C6H6BFO2 (space group P21/c), +2% biaxial strain in the (010) plane by rVV10 => strain energy 0.834 meV/atom, mean in-plane stress (negative in compression) 0.659 GPa
Zr$_{4}$CN$_{3}$ (space group R$\bar{3}$m, rhombohedral), +1.5% shear strain between [0001] and [1-100] by PET-MAD-S 1.6 (machine-learned potential) => strain energy 1.464 meV/atom, tangential stress 2.509 GPa
B1 CaO, -2.4% uniaxial strain along [110] by rigid-ion Morse (force field) => strain energy 3.508 meV/atom, stress along the uniaxial loading direction (positive for tension) -3.436 GPa
Mg$_{2}$SiO$_{4}$ (space group P$\bar{3}$m1, trigonal), +3.6% uniaxial strain along [11-20] by PET-OMat-S (machine-learned potential) => strain energy 4.616 meV/atom, stress along the uniaxial loading direction (positive for tension) 3.713 GPa
tetragonal Hf4MoWPb2 (space group P4/mmm), under biaxial strain of +3% in the (100) plane by PBEsol (remark: doubtful) => strain energy 14.29 meV/atom
Zn$_{2}$MgS$_{2}$Se (space group P3m1, trigonal), -1% biaxial strain in the (0001) plane by PET-OMat-S (machine-learned potential) => strain energy 1.677 meV/atom, mean in-plane stress (negative in compression) -1.224 GPa
IrSrGe$_{2}$ (space group R$\bar{3}$m, rhombohedral), +2.25% biaxial strain in the (0001) plane, other dimensions held by PET-OMAD-S (machine-learned potential) => strain energy 16.06 meV/atom, mean in-plane stress (negative in compression) 5.265 GPa
MgLiH$_{3}$ (space group R3c, rhombohedral), +1.5% shear strain between [11-20] and [1-100] by PBEsol => strain energy 0.210 meV/atom, tangential stress 0.485 GPa
SnTe$_{2}$ (space group Pa$\bar{3}$, cubic), +1.5% biaxial strain in the (111) plane by PBEsol => strain energy 0.382 meV/atom, mean in-plane stress (negative in compression) 0.157 GPa
LaAuGa2 (space group R-3m), +3% biaxial strain in the (0001) plane, other dimensions held by PET-MAD-S 1.6 (machine-learned potential) => strain energy 25.75 meV/atom, mean in-plane stress (negative in compression) 5.945 GPa
ScBiSb2Se2Te4 (space group Pm), +1% biaxial strain in the (010) plane by rVV10 => strain energy 1.198 meV/atom, mean in-plane stress (negative in compression) 0.585 GPa
BrI (space group Cmcm, orthorhombic), -3% biaxial strain in the (001) plane by PET-MAD-S 1.6+D3(BJ) (machine-learned potential) (remark: doubtful: it relaxed to a cell whose proportions differ from the given one's by over 8%) => strain energy 2.611 meV/atom, mean in-plane stress (negative in compression) -0.403 GPa
MoO3-II (space group P21/m), +1.5% uniaxial strain along [001] by optB88-vdW => strain energy 0.389 meV/atom, stress along the uniaxial loading direction (positive for tension) 0.400 GPa
Hf2TiVO8 (space group Pmm2), +1.6% uniaxial strain along [010], other dimensions held by PET-OMat-S (machine-learned potential) => strain energy 3.109 meV/atom, stress along the uniaxial loading direction (positive for tension) 4.738 GPa
Cr$_{3}$B$_{4}$ (space group Immm, orthorhombic), -0.8% uniaxial strain along [001] by PET-MAD-S 1.6 (machine-learned potential) => strain energy 0.857 meV/atom, stress along the uniaxial loading direction (positive for tension) -4.374 GPa
ScOI (space group C2/m, monoclinic), -3% biaxial strain in the (100) plane by r2SCAN+D3(BJ) (remark: doubtful: two programs disagree under rVV10) => strain energy 21.47 meV/atom
Ga$_{3}$PdIr$_{2}$ (space group P4/mmm, tetragonal), +1.5% shear strain between [100] and [001] by MACE-MPA-0 (machine-learned potential) => strain energy 0.476 meV/atom, tangential stress 0.705 GPa
NbTaLa$_{2}$O$_{8}$ (space group C2, monoclinic), -0.8% biaxial strain in the (100) plane by SevenNet-l3i5 (machine-learned potential) => strain energy 0.878 meV/atom, mean in-plane stress (negative in compression) -1.270 GPa
InN (space group F-43m), -4.5% biaxial strain in the (110) plane, other dimensions held by r²SCAN => strain energy 70.10 meV/atom, mean in-plane stress (negative in compression) -17.39 GPa
face-centered cubic Ir, -3% biaxial strain in the (110) plane by MEAM (force field) => strain energy 66.12 meV/atom, mean in-plane stress (negative in compression) -25.40 GPa
CdZnSrF$_{6}$ (space group P312, trigonal), +2% biaxial strain in the (0001) plane, other dimensions held by LDA => strain energy 5.821 meV/atom, mean in-plane stress (negative in compression) 3.598 GPa
Zr$_{2}$Hf$_{2}$S$_{3}$Se$_{5}$ (space group P3m1, trigonal), +3% biaxial strain in the (0001) plane, other dimensions held by rVV10 => strain energy 18.86 meV/atom, mean in-plane stress (negative in compression) 3.824 GPa
ZrCdSi$_{2}$O$_{7}$ (space group C2, monoclinic), -4.5% uniaxial strain along [100] by r²SCAN => strain energy 16.08 meV/atom, stress along the uniaxial loading direction (positive for tension) -9.020 GPa
ScYCs$_{2}$Se$_{4}$ (space group P$\bar{3}$m1, trigonal), +3.6% biaxial strain in the (11-20) plane, other dimensions held by BEEF-vdW => strain energy 19.51 meV/atom, mean in-plane stress (negative in compression) 2.548 GPa
wurtzite AlN (space group P6$_{3}$mc, hexagonal), +1.5% shear strain between [0001] and [1-100] by PET-OMat-S+D3(BJ) (machine-learned potential) => strain energy 0.810 meV/atom, tangential stress 1.680 GPa
AlFeRu$_{2}$ (space group Fm$\bar{3}$m, cubic), +0.8% biaxial strain in the (110) plane by MACE-MPA-0 (machine-learned potential) (remark: not the ground state) => strain energy 2.236 meV/atom, mean in-plane stress (negative in compression) 3.273 GPa
HgCa$_{2}$F$_{6}$ (space group Immm, orthorhombic), +2.4% biaxial strain in the (001) plane by PBEsol => strain energy 5.897 meV/atom, mean in-plane stress (negative in compression) 2.800 GPa
SiSn (space group P$\bar{6}$m2, hexagonal), +1% biaxial strain in the (0001) plane by r²SCAN => strain energy 2.610 meV/atom, mean in-plane stress (negative in compression) 1.520 GPa
BC8 Si, -1.2% uniaxial strain along [111] by PBEsol => strain energy 1.264 meV/atom, stress along the uniaxial loading direction (positive for tension) -1.862 GPa
h-BN (space group P63/mmc), +3% shear strain between [0001] and [1-100] by rVV10 => strain energy 0.125 meV/atom, tangential stress 0.144 GPa
Sn6Si3Ge (space group R3m), +1% uniaxial strain along [11-20], other dimensions held by MACE-MPA-0 (machine-learned potential) => strain energy 0.676 meV/atom, stress along the uniaxial loading direction (positive for tension) 0.735 GPa
K2NiF4-type Ca$_{2}$GeO$_{4}$, -0.75% biaxial strain in the (001) plane by rigid-ion Morse (force field) => strain energy 1.083 meV/atom, mean in-plane stress (negative in compression) -2.012 GPa